Task: estimate the r2SCAN+rVV10 result for Cl9K3Sb2 (P-3m1).
Answer: energy spacing of the two uppermost valence bands 2.03 eV

Task: estimate the r²SCAN result for CoLa6RuSn2 (I4/mmm).
Answer: mean Bader atomic volume of lanthanum 26.2 Å³, mean Bader atomic volume of cobalt 19.6 Å³, mean Bader atomic volume of ruthenium 24.9 Å³ and mean Bader atomic volume of tin 52.5 Å³

Q: What does r²SCAN give for CaLi2O2 (P-3m1)?
A: The volumetric mass density is 2.74 g cm⁻³, the ΔE vs. competing phases is 26 meV/atom and the atomisation energy per atom is 4.63 eV atom⁻¹.

Task: estimate the r2SCAN+rVV10 result for the (11-1) surface of Se4V (C2/c) (top layer 2 Se, then Se).
Answer: vertical relaxation of surface selenium (negative towards the centre of the slab) 0.00 Å